With HSE06 hybrid DFT, we obtain for Ag3 La1 Pd2 [#191] a volume of the conventional unit cell (6 atoms) of 120.8 Å³.
With r2SCAN meta-GGA, we obtain for Hf1 Mo4 N8 Zn2 [#10] a volume of the conventional unit cell (Z = 1) of 156.6 Å³.
Calculations on Sb4 Se1 Te5 [#8] with r²SCAN+D3(BJ) yield a volume of the conventional unit cell of 647.2 Å³, a number of formula units Z of 2 and a volume per atom of 32.36 Å³.
Calculations on Ag1 Ti2 [#139] with r2SCAN meta-GGA yield a volume of the conventional unit cell (6 atoms) of 102.5 Å³.
With r²SCAN+D3(BJ), we obtain for C12H8N2S4 [#2] a volume of the conventional unit cell of 300.8 Å³, a number of atoms in the cell of 26 and a volume per atom of 11.57 Å³.
With r2SCAN meta-GGA, we obtain for B1 In5 N5 P1 [#8] a volume of the conventional unit cell of 370.0 Å³, a number of atoms in the cell of 24 and a volume per atom of 15.42 Å³.
Calculations on silicon diselenide (SiSe2) [#194] with DFT-LDA yield a volume of the conventional unit cell (6 atoms) of 118.6 Å³.
With GAM, we obtain for Nb2AuC [R-3m] a volume of the conventional unit cell (hexagonal axes) of 180.8 Å³, a number of atoms in the cell of 12 and a volume per atom of 15.07 Å³.